Computed values

| Crystal | Space group | Theory | Result |
|---|---|---|---|
| CdBa2As2 | Cmc21, orthorhombic | r²SCAN+rVV10 | cell volume (20 atoms) 645.0 Å³ |
| Ga4MgCdO8 | F-43m, cubic | DFT-LDA | unit cell volume (56 atoms) 598.8 Å³ |
| Au3Y3Sb4 | I-43d, cubic | r²SCAN0 | unit cell volume (40 atoms) 960.0 Å³ |
| Na7O2I3 | I4/mmm | r2SCAN meta-GGA | unit cell volume (24 atoms) 547.4 Å³ |
| AlBNAs | P-6m2, hexagonal | PET-OMat-S+D3(BJ) (machine-learned potential) | unit-cell volume (4 atoms) 59.48 Å³; volume per atom 14.87 Å³ |
| CuWHf2 | P4/mmm, tetragonal | PET-OMAD-S (machine-learned potential) | volume of the unit cell 69.19 Å³; number of atoms in the cell 4 |
| Cu4Pd8La | I4/mmm, tetragonal | r2SCAN meta-GGA | unit-cell volume 395.7 Å³; number of formula units Z 2 |
| Rh3La2 | Cmce, orthorhombic | r2SCAN meta-GGA | conventional cell volume 425.2 Å³; number of atoms in the cell 20; volume per atom 21.26 Å³ |
| La4PdPt3Si4 | C2 | DFT (PBEsol) | unit cell volume 518.6 Å³; number of formula units Z 2 |
| SnPdMg2Pr | I4/mmm, tetragonal | DFT (PBEsol) | unit cell volume (20 atoms) 446.6 Å³; volume per atom 22.33 Å³ |
| SrCaAgBi | F-43m | DFT (PBEsol) | unit-cell volume (Z = 4) 463.0 Å³ |
| Al4PtNiIr4Mn2Ti4 | I-42m, tetragonal | r2SCAN meta-GGA | conventional cell volume (Z = 2) 436.1 Å³ |
| Ni2NaO4 | R-3m, rhombohedral | r²SCAN+U | unit-cell volume (hexagonal axes) 459.5 Å³; number of formula units Z 6 |
| hexagonal pentatantalum trisilicide | - | MACE-MPA-0 (machine-learned potential) | volume of the conventional unit cell 255.4 Å³; number of atoms in the cell 16; volume per atom 15.96 Å³ |
| CuCaSb | P63/mmc, hexagonal | r2SCAN meta-GGA | conventional cell volume (Z = 2) 140.2 Å³ |
| HgAgCuSiS4 | I-4, tetragonal | DFT-LDA | cell volume V (Z = 2) 313.5 Å³; volume per atom 19.60 Å³ |